{"formula": "strontium squarate (SrC4O4)", "sg": "I4/mcm", "xc": "r2SCAN+rVV10", "volume of the conventional unit cell (36 atoms) [Å³]": 438.5}
{"formula": "Nb4In5Sn3", "sg": "Amm2", "xc": "r2SCAN", "volume of the conventional unit cell [Å³]": 585.4, "number of formula units Z": 2, "volume per atom [Å³]": 24.39}
{"formula": "LaMoO4", "sg": "C2/c", "xc": "PBEsol", "unit cell volume [Å³]": 320.3, "number of formula units Z": 4}
{"formula": "TbMo6As2S6", "sg": "R-3", "xc": "r2SCAN", "unit cell volume (hexagonal axes) [Å³]": 839.2, "number of atoms in the cell": 45}